First-principles data

Calculations on a (10-1)-oriented surface of metavariscite (AlPO4·2H2O) (terminated by H (out of OH), with O (out of AlPO3H), H, O (out of OH), H (out of OH), O, AlPO2H (out of AlPO3H), OH, O (out of OH) and AlPO3H beneath, from the bulk band edges) with DFT (r2SCAN) yield a surface ionization energy of 7.54 eV.

Calculations on C2H7CuNO6P2 (space group P21/c, No. 14) with r2SCAN+rVV10 yield a Neel temperature of 0.54 K, a mean field temperature of 4.1 K, a Curie Weiss temperature of -4.1 K, a magnon bandwidth of 1.5 meV and a fastest magnon speed of 0.93 km/s.

With r2SCAN with HSE06 band edges, we obtain for S on Si's site in tetragonal SiS2 (space group I-42d) a zero phonon line (hole capture at charge -1) of 2.32 eV, a relaxation energy (hole capture at charge -1) of 0.86 eV, a mean phonon energy (hole capture at charge -1) of 26 meV, a lower bound on the Huang Rhys factor (hole capture at charge -1) of 32.7, a classical barrier to nonradiative capture (hole capture at charge -1) of 0.63 eV and an emission peak if radiative (hole capture at charge -1) of 1.47 eV.

With r2SCAN+U, we obtain for cobalt sulphate (space group I-4, No. 82) an energy above hull of 49 meV/atom and a density of 2.80 g/cm³. Experiment gives CoSO4 (phase not stated) a density of 3.7 g/cm³.